Calculated properties

defect chalcopyrite HgAl2Se4 [I-4] / PET-OMAD-S (machine-learned potential) / bulk modulus K 36 GPa [lab value: bulk modulus = 66 GPa (defect chalcopyrite)]
beryllium-doped BAs with a dopant concentration of 10^19.51 cm⁻³, grown at 800 °C with anion share 1 and a hydrogen partial pressure of 10^0 bar / VASP (PBEsol with hybrid band edges) / common logarithm of the number of holes per cubic centimeter 19.51 / common logarithm of the compensating charge per cubic centimetre 12.44 / dopant chemical potential relative to saturation 0.244 eV
CsFeO2 [I-42d, #122], start: r²SCAN / G0W0 from r2SCAN / r2SCAN+G0W0 band gap 4.20 eV / smallest direct QP gap between same-spin bands from single-shot GW on r2SCAN 4.23 eV / spin splitting of the conduction band edge (r2SCAN+G0W0) 0.00 eV / quasiparticle spin splitting of the VB edge in r²SCAN-based G_0W_0 0.00 eV
KSrRuO4 [P4/nmm, #129] / r2SCAN+rVV10 / calculated minimum direct energy gap 0.71 eV
PbTiO3 [R-3c, #167] / HSE / calculated VBM–CBM gap 2.66 eV
AlBNAs [R3m], +1.6% biaxial strain in the (10-10) plane / LAK / V/N 13.0 Å³/atom
Fe3Cr2F15 [C2/c, #15], transition: Néel / r2SCAN+U linear response / Néel temperature in the mean-field approximation (linear response) 462 K / paramagnetic Curie temperature θp from linear-response theory -378 K / spin-wave bandwidth (linear response) 53 meV
TiWS5 [Pmn21], temperature: 300 / r2SCAN+rVV10 / lattice thermal conductivity along the most conductive direction at room temperature (dispersion-corrected r2SCAN) 15.7 W/(m·K) / directionally averaged lattice thermal conductivity κl at room temperature for a monoisotopic composition (Peierls–Boltzmann equation, r2SCAN) 10.78 W/(m·K) / proportion of heat-carrying phonon scattering due to four-phonon interactions in an r2SCAN BTE calculation at room temperature 18 % / phonon mean free path at 50% cumulative lattice thermal conductivity at room temperature (BTE, r2SCAN) 69.1 nm